LDA predicts that Ba2CuAgO8 (P1) has a unit cell volume of 169.3 Å³ and a number of atoms in the cell of 12. PET-OMat-S (machine-learned potential) predicts that orthorhombic RuV3O8 (Cmmm) (remark: doubtful: it relaxed to a cell whose proportions differ from the given one's by over 8%) has a unit-cell volume of 250.6 Å³, a number of atoms in the cell of 24 and a volume per atom of 10.44 Å³. MACE-MPA-0 (machine-learned potential) predicts that hexagonal ScGaO3 (P63cm) has a unit cell volume of 337.2 Å³, a number of formula units Z of 6 and a volume per atom of 11.24 Å³. r2SCAN gives GdAsO3 (Cm) a unit cell volume (Z = 6) of 455.4 Å³. PET-OMat-S (machine-learned potential) predicts that rhombohedral InGa4N5 (R3m) has a volume of the unit cell (hexagonal axes) of 377.8 Å³, a number of formula units Z of 3 and a volume per atom of 12.59 Å³. HSE06 gives monoclinic KBaBO3 (C2/m) a unit-cell volume of 372.9 Å³ and a number of atoms in the cell of 24. PBE predicts that rock-salt CsBr (Fm-3m) has a unit cell volume (8 atoms) of 403.2 Å³. r2SCAN predicts that tetragonal Sc3Ir2Ag (P4/mmm) has a unit-cell volume (6 atoms) of 106.2 Å³. r2SCAN predicts that tetragonal SrMnAsF (P4/nmm) has a unit-cell volume (8 atoms) of 155.2 Å³. r2SCAN gives tetragonal NbCo8 (I4/mmm) a cell volume of 206.3 Å³, a number of atoms in the cell of 18 and a volume per atom of 11.46 Å³. rVV10 predicts that monoclinic Hf4S5Se3 (Pm) has a unit cell volume of 287.8 Å³ and a number of formula units Z of 1. WC gives La2YAlO6 (R-3) a cell volume (hexagonal axes) of 387.6 Å³ and a number of formula units Z of 3. PET-OMAD-S (machine-learned potential) predicts that monoclinic Ti6GaAl5 (C2/m) has a unit-cell volume (24 atoms) of 375.5 Å³. LDA gives monoclinic Si5C4Ge (Cm) a conventional cell volume of 238.3 Å³ and a number of formula units Z of 2. PBEsol predicts that Ba2HfTe4 (I4/mmm) has a conventional cell volume (14 atoms) of 519.4 Å³. PBEsol predicts that CaCu5-type LaCu5 has a cell volume V (Z = 1) of 91.47 Å³. rVV10 predicts that hexagonal Sn2GeSi3C6 (P-62m) has a conventional cell volume (Z = 1) of 205.5 Å³. PBEsol gives trigonal Ca2CdO3 (P-3m1) a unit-cell volume of 80.20 Å³ and a number of atoms in the cell of 6. PBEsol predicts that hexagonal Zr5CuBi3 (P63/mcm) has a unit-cell volume (Z = 2) of 382.5 Å³. vdW-DF-cx gives tetragonal Ta2Ti2GeSi (P4mm) a unit cell volume of 94.32 Å³ and a number of atoms in the cell of 6. SevenNet-l3i5 (machine-learned potential) predicts that Al3PAs2 (P3m1) has a cell volume V of 134.9 Å³ and a number of atoms in the cell of 6. PET-OMat-S (machine-learned potential) gives hexagonal NaGeSb (P63mc) a volume of the unit cell (Z = 2) of 171.4 Å³. HSE06 predicts that orthorhombic Y3Sc2GaN6 (Cmmm) has a cell volume V (Z = 2) of 308.2 Å³. PBEsol predicts that orthorhombic Zr3Sn (Cmcm) has a cell volume V of 344.4 Å³ and a number of formula units Z of 4.